First-principles data

Mg₂Ag₄Zn₅ (Fmmm); r²SCAN; distance to the convex hull 73 meV/atom; E_coh 2.07 eV per atom; DOS at E_F 0.30 per eV per atom; Sommerfeld parameter γ from the bare DOS at E_F 7.9 mJ/(mol K²); density ρ 6.78 g/cm³
EuNi₉Ge₄ (I4/mcm); r²SCAN; distance to the convex hull 7 meV/atom; E_coh 4.60 eV per atom; DOS at E_F 0.83 per eV per atom; Sommerfeld parameter γ from the bare DOS at E_F 27.3 mJ/(mol K²); density ρ 8.87 g/cm³
NiCu₅Au₄ (P4/mmm); r²SCAN; distance to the convex hull 32 meV/atom; E_coh 3.80 eV per atom; DOS at E_F 0.31 per eV per atom; Sommerfeld parameter γ from the bare DOS at E_F 7.4 mJ/(mol K²); density ρ 14.02 g/cm³; heat of formation with spin-orbit effects included -0.026 eV per atom
TaV2Sn (Ama2); r²SCAN; distance to the convex hull 58 meV/atom; E_coh 5.23 eV per atom; DOS at E_F 0.88 per eV per atom; Sommerfeld parameter γ from the bare DOS at E_F 8.28 mJ/(mol K²); density ρ 10.05 g/cm³; heat of formation with spin-orbit effects included -0.089 eV per atom
NaAm₅Se₈ (I4̄); r²SCAN+rVV10; distance to the convex hull 25 meV/atom; E_coh 4.37 eV per atom; DOS at E_F 0.94 per eV per atom; Sommerfeld parameter γ from the bare DOS at E_F 30.8 mJ/(mol K²); density ρ 9.15 g/cm³; heat of formation with spin-orbit effects included -1.836 eV per atom
ZnCo₂Te₄ (Fd3̄m); r²SCAN; distance to the convex hull 71 meV/atom; E_coh 3.06 eV per atom; DOS at E_F 0.26 per eV per atom; Sommerfeld parameter γ from the bare DOS at E_F 4.27 mJ/(mol K²); density ρ 7.11 g/cm³; heat of formation with spin-orbit effects included -0.193 eV per atom
Ti₃NbMn (C2/m); r²SCAN; distance to the convex hull 81 meV/atom; E_coh 4.71 eV per atom; DOS at E_F 0.92 per eV per atom; Sommerfeld parameter γ from the bare DOS at E_F 10.85 mJ/(mol K²); density ρ 5.93 g/cm³
Zr₄SnTe₅ (C2/m); r²SCAN+rVV10; distance to the convex hull 99 meV/atom; E_coh 4.89 eV per atom; DOS at E_F 0.43 per eV per atom; Sommerfeld parameter γ from the bare DOS at E_F 10.1 mJ/(mol K²); density ρ 6.47 g/cm³; heat of formation with spin-orbit effects included -0.899 eV per atom
YTiNi₂ (P4/mmm); r²SCAN; distance to the convex hull 59 meV/atom; E_coh 4.86 eV per atom; DOS at E_F 0.65 per eV per atom; Sommerfeld parameter γ from the bare DOS at E_F 6.12 mJ/(mol K²); density ρ 6.58 g/cm³
BaNiGa₄ (Pmma); r²SCAN; distance to the convex hull 71 meV/atom; E_coh 3.44 eV per atom; DOS at E_F 0.32 per eV per atom; Sommerfeld parameter γ from the bare DOS at E_F 4.56 mJ/(mol K²); density ρ 6.45 g/cm³
EuPt₂InSi (P4/nmm); r²SCAN; distance to the convex hull 0.0 meV/atom; E_coh 5.12 eV per atom; DOS at E_F 0.73 per eV per atom; Sommerfeld parameter γ from the bare DOS at E_F 8.60 mJ/(mol K²); density ρ 11.42 g/cm³; heat of formation with spin-orbit effects included -0.978 eV per atom
La6AuTe5 (C2/m); r²SCAN+rVV10; distance to the convex hull 0.0 meV/atom; E_coh 5.16 eV per atom; DOS at E_F 0.52 per eV per atom; Sommerfeld parameter γ from the bare DOS at E_F 14.8 mJ/(mol K²); density ρ 6.94 g/cm³; heat of formation with spin-orbit effects included -1.686 eV per atom